hybrid DFT (HSE06) gives trigonal PbCoRuO₆ (P312) a sizes of the largest moments within atomic spheres (Ru) of 1.59 μB and a sizes of the largest moments within atomic spheres (O) of 0.12 μB.
hybrid DFT (HSE06) predicts that trigonal Rb₃KTc₂O₈ (P-3m1) has a sizes of the largest moments within atomic spheres (Tc) of 0.42 μB.